Calculated properties

[r²SCAN] HfNb₃O₆ [R3̄]: unit cell volume (hexagonal axes) = 837.6 Å³, number of formula units Z = 6
[r²SCAN] HfMgRh₄Zn₂ [P4/mmm]: unit-cell volume = 116.2 Å³, number of atoms in the cell = 8
[GGA-PBEsol] In₃S₄ [C2/m]: cell volume V (Z = 2) = 317.6 Å³
[r²SCAN] La₄N₂Si [Cmcm]: cell volume = 646.0 Å³, number of atoms in the cell = 28
[r²SCAN] Au4Si [C2221]: unit cell volume (Z = 4) = 366.7 Å³
[GGA-PBEsol] CsCu₃SSe [Cm]: volume of the unit cell (Z = 2) = 330.1 Å³
[GGA-PBEsol] α-Ga2O3 [R-3c]: conventional cell volume (hexagonal axes, 30 atoms) = 292.1 Å³
[MACE-MPA-0+D3(BJ) (machine-learned potential)] MgO₂Zn [P4/mmm]: unit cell volume = 38.72 Å³, number of formula units Z = 1
[r²SCAN] HgMg₂Te₄Zn [I4̄2m]: cell volume V (16 atoms) = 524.7 Å³
[SevenNet-0 (machine-learned potential)] AlGaInN₃ [P3m1]: unit-cell volume (Z = 1) = 76.55 Å³, volume per atom = 12.76 Å³
[PET-MAD-S 1.6+D3(BJ) (machine-learned potential)] CdI2-type I₂Mg [P3̄m1]: unit cell volume = 101.4 Å³, number of atoms in the cell = 3
[PET-OMAD-S (machine-learned potential)] Bi₂BrCd₂IS₄ [Cm]: cell volume = 503.5 Å³, number of formula units Z = 2
[GGA-PBEsol] Cd₃PbSe₅Sn [R3m]: unit cell volume (hexagonal axes, 30 atoms) = 728.0 Å³
[r²SCAN] As₄Nb₂Ta₃ [Cm]: unit cell volume (Z = 2) = 336.2 Å³
[GGA-PBEsol] Mn3S2Se [P63mc]: unit cell volume = 268.2 Å³, number of atoms in the cell = 12
[r²SCAN] LiPd2CuH [P4/mmm]: conventional cell volume = 114.1 Å³, number of formula units Z = 2